According to r2SCAN, La2ReO5 [I4/m] has a volume of the conventional unit cell (32 atoms) of 482.6 Å³ and a volume per atom of 15.08 Å³.
At the PET-OMat-S (machine-learned potential) level, ordered PdIn1.5Al0.5 [Cmmm] shows a cell volume of 513.0 Å³, a number of atoms in the cell of 24 and a volume per atom of 21.38 Å³.
At the PBE level, ordered Al1.5Ga0.5O3 [R3] shows a unit-cell volume (hexagonal axes, 30 atoms) of 273.1 Å³.
At the PET-OMat-S (machine-learned potential) level, Mg6SiSn2 [Immm] shows a conventional cell volume (18 atoms) of 443.0 Å³.
According to r2SCAN, MnPtGe [P-62m] has a cell volume of 140.7 Å³, a number of formula units Z of 3 and a volume per atom of 15.63 Å³.
At the HISS level, TlGe2Sb [I-42d] shows a unit cell volume (16 atoms) of 467.8 Å³.
At the r2SCAN level, GaAl2PAs2 [P3m1] shows a volume of the unit cell of 132.0 Å³ and a number of atoms in the cell of 6.
At the PET-OMat-S (machine-learned potential) level, PtCuAl [Imma] shows a unit cell volume of 165.0 Å³, a number of formula units Z of 4 and a volume per atom of 13.75 Å³.
According to PBE, beta-PbO2 [P42/mnm] has a unit cell volume of 92.28 Å³ and a number of formula units Z of 2.
At the PBEsol level, SnCSi2S8 [P3m1] shows a unit cell volume of 498.0 Å³ and a number of atoms in the cell of 12.
According to SevenNet-l3i5 (machine-learned potential), β-Mg2Si has a cell volume V of 257.3 Å³ and a number of atoms in the cell of 12.
According to r2SCAN, Na3VO4 [P-43n] has a unit-cell volume (16 atoms) of 220.5 Å³.
At the SevenNet-l3i5 (machine-learned potential) level, LiPb2ReO6 [Fm-3m] shows a unit cell volume (Z = 4) of 517.6 Å³.
At the HSE06 level, 3R-CuCrO2 shows a cell volume (hexagonal axes, 12 atoms) of 131.0 Å³.
According to PET-OMat-S (machine-learned potential), Fe2GeSi [P21] has a conventional cell volume of 94.24 Å³, a number of formula units Z of 2 and a volume per atom of 11.78 Å³.
At the HSE06 level, Cu2CdGeS2Se2 [Fmm2] shows a unit cell volume (32 atoms) of 694.2 Å³.